Computed values

With DFT (r2SCAN), we obtain for Ca3Hf3MoN8 (space group R-3m) (remark: has imaginary modes; without LO-TO splitting) a highest zone-center phonon frequency of 669 cm⁻¹.
With DFT (r2SCAN), we obtain for O1 S1 Sb1 (space group I4/mmm) (remark: without LO-TO splitting) a highest zone-center phonon frequency of 522 cm⁻¹.